DFT results

Compound	Space group	Functional	Result
BC8 Ge	-	PET-OMat-S (machine-learned potential)	cell volume V 348.8 Å³; number of atoms in the cell 16
OsNa2Cl3Br3	Fmm2	PBEsol	cell volume V (Z = 4) 984.2 Å³
Cs3GaPu2Br9	P-3m1	r2SCAN+rVV10	cell volume V 592.8 Å³; number of atoms in the cell 15
InNb2Ta2	I4/mmm	r²SCAN	cell volume V 186.6 Å³; number of atoms in the cell 10; volume per atom 18.66 Å³